formula	symmetry	method	remark	result
Li₃Al₂GaO₆	C2/m, #12	DFT-PBEsol	-	unit cell volume (24 atoms) 199.8 Å³
ZrV₂Ga₄	I4/mmm, #139	DFT-r2SCAN	-	unit cell volume (14 atoms) 213.5 Å³
SrAg₈Al₄	I4/mmm, #139	DFT-r2SCAN	-	unit cell volume 472.7 Å³; number of atoms in the cell 26
LiCuPdO4	Imma	DFT-r2SCAN	-	unit cell volume 291.8 Å³; number of formula units Z 4; volume per atom 10.42 Å³
NiFe₂Co	P6̄m2, #187	DFT-PBE	-	unit cell volume (4 atoms) 45.55 Å³; volume per atom 11.39 Å³
Cs3Pu2ZrTe6	C2/m	r2SCAN+rVV10	-	unit cell volume (24 atoms) 933.1 Å³
Ba2La3Ac3In8	Pm-3m	r2SCAN+rVV10	-	unit cell volume (Z = 1) 534.9 Å³
MgY3Rh3Zn2	Amm2	DFT-r2SCAN	-	unit cell volume (Z = 2) 348.2 Å³
Na₂NdBiSb	P4/nmm, #129	DFT-PBEsol	-	unit cell volume (10 atoms) 291.9 Å³
FeRh₂	P3̄m1, #164	DFT-r2SCAN	-	unit cell volume 40.32 Å³; number of formula units Z 1
Ba3In2O5Cl2	I4/mmm	PW91	-	unit cell volume 472.5 Å³; number of atoms in the cell 24; volume per atom 19.69 Å³
HfSnO4	Pnc2	DFT-PBEsol	-	unit cell volume (12 atoms) 144.0 Å³; volume per atom 12.00 Å³
ordered Zr₀.₇₅Ti₀.₂₅Zn	P4/mmm, #123	DFT-r2SCAN	-	unit cell volume (8 atoms) 140.6 Å³
Ga₅AlSb₆	P3m1, #156	DFT-PBE	-	unit cell volume (Z = 1) 361.5 Å³
NiSn₂	Pnnm, #58	HISS+SOC	doubtful: it relaxed to a cell whose proportions differ from the given one's by over 8%	unit cell volume (Z = 2) 120.4 Å³
YSc₂GaN₄	I4̄m2, #119	PET-OMAD-S (machine-learned potential)	-	unit cell volume 187.3 Å³; number of formula units Z 2